Calculated properties

tungsten oxytetrabromide (WOBr4) in I4/m, #87 was studied in r2SCAN+rVV10, where its mean Bader effective charge QB of W equals 2.45 e, its mean Bader effective charge QB of O equals -1.07 e and its mean Bader effective charge QB of Br equals -0.35 e.